ZnAsP [R3m, no. 160]
functional: PET-OMAD-S (machine-learned potential)
cell volume (hexagonal axes): 156.3 Å³
number of formula units Z: 3
volume per atom: 17.37 Å³

WTi3CN [Amm2]
functional: HSE06
unit cell volume: 147.7 Å³
number of atoms in the cell: 12
volume per atom: 12.31 Å³

PdPt2Ga2 [R-3m]
functional: r2SCAN
unit cell volume (hexagonal axes): 223.9 Å³
number of formula units Z: 3

BiMnSbO<sub>6</sub> [P312, no. 149]
functional: r²SCAN+rVV10
cell volume: 112.7 Å³
number of formula units Z: 1
volume per atom: 12.52 Å³

Fe2Rh2Pt5 [Fmmm]
functional: PET-OMat-S (machine-learned potential)
volume of the unit cell: 526.0 Å³
number of atoms in the cell: 36

Hf<sub>2</sub>VC<sub>3</sub> [C2/m, no. 12]
functional: PET-OMAD-S (machine-learned potential)
unit-cell volume (24 atoms): 265.3 Å³

In3P2Bi [I-4m2]
functional: TM
unit-cell volume (Z = 2): 348.7 Å³

TaSbAs [C2/m, no. 12]
functional: r2SCAN
volume of the unit cell (12 atoms): 243.2 Å³

In<sub>2</sub>O [Pn-3m, no. 224]
functional: PET-OMAD-S (machine-learned potential)
volume of the conventional unit cell (6 atoms): 128.6 Å³
volume per atom: 21.44 Å³

FeSi-type MnSi
functional: LDA
remark: doubtful
unit-cell volume: 87.11 Å³
number of formula units Z: 4

TlAlSSe [R3m, no. 160]
functional: r2SCAN
volume of the unit cell (hexagonal axes, Z = 3): 268.5 Å³

SnY4S7 [P-3m1]
functional: optPBE-vdW
unit cell volume: 312.1 Å³
number of atoms in the cell: 12

V<sub>4</sub>IrNi<sub>3</sub> [R-3m, no. 166]
functional: r2SCAN
remark: doubtful
unit cell volume (hexagonal axes, Z = 3): 301.8 Å³

ordered MgSe<sub>0.75</sub>Te<sub>0.25</sub> [Cm, no. 8]
functional: PBEsol
conventional cell volume (16 atoms): 444.7 Å³
volume per atom: 27.80 Å³

Gd2Co2BC3 [P1]
functional: PET-OMat-S (machine-learned potential)
volume of the conventional unit cell (8 atoms): 102.4 Å³

LiNi3O4 [Immm]
functional: r2SCAN
cell volume (32 atoms): 278.4 Å³
volume per atom: 8.700 Å³

RbTlCu<sub>2</sub>H<sub>4</sub> [F-43m, no. 216]
functional: PBEsol
cell volume V: 439.4 Å³
number of atoms in the cell: 32
volume per atom: 13.73 Å³

MnSi(BO3)2 [R-3]
functional: r²SCAN+U
unit-cell volume (hexagonal axes): 260.1 Å³
number of atoms in the cell: 30

MnPt<sub>3</sub> [P4/mmm, no. 123]
functional: WC
remark: not the ground state
cell volume V (4 atoms): 58.65 Å³

Hf<sub>4</sub>NbPd<sub>3</sub> [P4/mmm, no. 123]
functional: r2SCAN
volume of the conventional unit cell: 148.2 Å³
number of atoms in the cell: 8

MgIn<sub>2</sub>Te<sub>4</sub> [I-4, no. 82]
functional: r²SCAN+rVV10
volume of the conventional unit cell (Z = 2): 493.9 Å³
volume per atom: 35.28 Å³

NbVS2 [Pnma]
functional: r2SCAN
conventional cell volume: 253.6 Å³
number of atoms in the cell: 16

Hf<sub>3</sub>V<sub>2</sub>O<sub>8</sub> [P2/m, no. 10]
functional: r2SCAN
cell volume: 152.9 Å³
number of formula units Z: 1

rutile VO<sub>2</sub> [P4<sub>2</sub>/mnm, no. 136]
functional: CHGNet 0.3.0 (machine-learned potential)
remark: doubtful: it relaxed to a cell whose proportions differ from the given one's by over 8%
volume of the conventional unit cell (Z = 2): 61.81 Å³
volume per atom: 10.30 Å³